PBE run on NaCl-type yttrium monoantimonide finished: cell volume = 238.8 Å³, number of atoms in the cell = 8, volume per atom = 29.85 Å³
r2SCAN run on Pb2Ag5O6 (P-31m, #162) finished: cell volume = 198.1 Å³, number of formula units Z = 1, volume per atom = 15.24 Å³
r2SCAN+D3(BJ) run on C12H10AgN12 (P-1) finished: cell volume = 388.2 Å³, number of atoms in the cell = 35
PBEsol run on ZnSrH4 (P21/m, #11) finished: cell volume = 137.0 Å³, number of atoms in the cell = 12